Computed values

triclinic WSi12As6 in P-1 | r2SCAN meta-GGA | cell volume: 411.5 Å³ | number of formula units Z: 1
orthorhombic WNb5 in Cmmm | r2SCAN meta-GGA | cell volume (Z = 2): 210.7 Å³ | volume per atom: 17.56 Å³
monoclinic V3BaO8 in P21/m | r²SCAN+U | cell volume: 323.5 Å³ | number of atoms in the cell: 24
orthorhombic Hg2Pb5S6Se in Imm2 | HSE06 hybrid DFT | cell volume (Z = 2): 932.9 Å³
trigonal CaBa2O3 in P-3m1 | r2SCAN meta-GGA | cell volume (Z = 1): 111.7 Å³
tetragonal Sc2CdTe4 in I-4 | DFT (PBE) | cell volume (Z = 2): 532.2 Å³
Ti2Si in I4/mcm | HSE03 | cell volume (Z = 4): 183.6 Å³
ScInO3 in P63/mmc | r2SCAN meta-GGA | cell volume (Z = 2): 129.0 Å³
hexagonal Ni2La2Br in P-6m2 | DFT (PBE) | cell volume: 124.9 Å³ | number of atoms in the cell: 5 | volume per atom: 24.99 Å³
B11 AgZr in P4/nmm | vdW-DF3-opt2 | cell volume: 78.96 Å³ | number of formula units Z: 2
tetragonal MgXe2 in P4/nmm | r²SCAN+rVV10 | cell volume: 294.8 Å³ | number of atoms in the cell: 6
rhombohedral CdSiBr6 in R-3 | WC | cell volume (hexagonal axes): 628.3 Å³ | number of atoms in the cell: 24
monoclinic Sr8Ti7O24 in P21/c | r²SCAN+U | cell volume (Z = 2): 949.3 Å³
B3AlNAsP2 in Pm | r2SCAN meta-GGA | cell volume: 97.76 Å³ | number of atoms in the cell: 8
Heusler Ga2RhLi | PET-OMat-S (machine-learned potential) | cell volume (16 atoms): 224.8 Å³
monoclinic PuCuSrS4 in P21/m | r2SCAN meta-GGA | cell volume (Z = 2): 298.8 Å³
tetragonal Al5Co4Ta in P4/mmm | HISS | cell volume: 119.8 Å³ | number of atoms in the cell: 10
orthorhombic Ti3GeO8 in Pmmm | MS1 | cell volume: 123.7 Å³ | number of formula units Z: 1
Sc8O7 in P2/c | r2SCAN meta-GGA | cell volume: 358.5 Å³ | number of formula units Z: 2 | volume per atom: 11.95 Å³
NiFe in R-3m | EAM (force field) | cell volume (hexagonal axes): 67.43 Å³ | number of atoms in the cell: 6
monoclinic GaNi4Y4 in C2/m | r2SCAN meta-GGA | cell volume: 345.3 Å³ | number of formula units Z: 2 | volume per atom: 19.18 Å³
tetragonal BeFeMgH6 in I-4 | r2SCAN meta-GGA | cell volume: 115.4 Å³ | number of atoms in the cell: 18 | volume per atom: 6.410 Å³
rhombohedral CuPdRu in R-3m | r2SCAN meta-GGA | cell volume (hexagonal axes, 18 atoms): 242.5 Å³
rhombohedral AgAl in R-3m | EAM (force field) (remark: doubtful: it relaxed to a cell whose proportions differ from the given one's by over 8%) | cell volume (hexagonal axes, 6 atoms): 99.86 Å³ | volume per atom: 16.64 Å³